Simulation summary

r²SCAN gives intermetallic Ca₂Cu₃ZnSn₄ in P4̄m2, No. 115 an electronic density of states N(EF) with SO coupling of 0.32 per eV per atom.
r2SCAN+rVV10 predicts that the lithium lanthanum telluride LiLa₂Te₄ in P2₁/m, No. 11 has an electronic density of states N(EF) with SO coupling of 0.11 per eV per atom.
r²SCAN gives ScIr4Zn8 in I4/mmm an electronic density of states N(EF) with SO coupling of 0.38 per eV per atom and an E_coh with spin-orbit coupling of 3.52 eV/atom.
r²SCAN predicts that La₈Si₅Sb in I4̄, No. 82 has an electronic density of states N(EF) with SO coupling of 0.71 per eV per atom.
r²SCAN gives intermetallic Y₂HfNi₉ in R3̄m, No. 166 an electronic density of states N(EF) with SO coupling of 0.87 per eV per atom and an E_coh with spin-orbit coupling of 4.93 eV/atom.
r²SCAN gives the scandium gold silicide Sc₂AuSi₃ in Fmmm, No. 69 an electronic density of states N(EF) with SO coupling of 0.33 per eV per atom.
r²SCAN gives intermetallic MoPt₁₂Ga₃ in P4/mmm, No. 123 an electronic density of states N(EF) with SO coupling of 0.49 per eV per atom.
r²SCAN predicts that intermetallic NbVNiPt in Pmmm, No. 47 has an electronic density of states N(EF) with SO coupling of 0.71 per eV per atom and an E_coh with spin-orbit coupling of 5.60 eV/atom.
r²SCAN predicts that the thallium palladium uranium sulfide Tl₂Pd₂US₄ in C2/m, No. 12 has an electronic density of states N(EF) with SO coupling of 0.21 per eV per atom.
r²SCAN gives the niobium tin antimonide Nb₆SnSb in Pm3̄, No. 200 an electronic density of states N(EF) with SO coupling of 1.11 per eV per atom.
r2SCAN+rVV10 gives AgInBi2 in P4/mmm an electronic density of states N(EF) with SO coupling of 0.37 per eV per atom.
r²SCAN gives the lithium gold cadmium germanide Li₄Au₂CdGe in P4̄m2, No. 115 an electronic density of states N(EF) with SO coupling of 0.28 per eV per atom.
r²SCAN predicts that AgAu6 in R-3 has an electronic density of states N(EF) with SO coupling of 0.27 per eV per atom.
r²SCAN gives intermetallic Sr₂PtZn₂ in C2/m, No. 12 an electronic density of states N(EF) with SO coupling of 0.60 per eV per atom.
r²SCAN predicts that the yttrium iridium germanide Y₃Ir₄Ge₁₃ in Pm3̄n, No. 223 has an electronic density of states N(EF) with SO coupling of 0.34 per eV per atom.
r²SCAN predicts that Ni₆SbTe₂ in I4mm, No. 107 has an electronic density of states N(EF) with SO coupling of 0.63 per eV per atom.